Computed values

Calculations on CuSc$_{2}$KO$_{4}$ in C2/m with PET-MAD-S 1.6 (machine-learned potential) yield a unit-cell volume (Z = 2) of 228.0 Å³.
With DFT-r2SCAN, we obtain for Re$_{2}$CuKO$_{8}$ in P$\bar{3}$ a unit cell volume of 194.3 Å³ and a number of atoms in the cell of 12.
Calculations on Zn$_{2}$CsI$_{5}$ in C2 with DFT-PBEsol yield a unit-cell volume of 641.3 Å³ and a number of atoms in the cell of 16.
Calculations on CuNaTe in P6$_{3}$/mmc with DFT-r2SCAN yield a unit cell volume of 143.3 Å³, a number of formula units Z of 2 and a volume per atom of 23.88 Å³.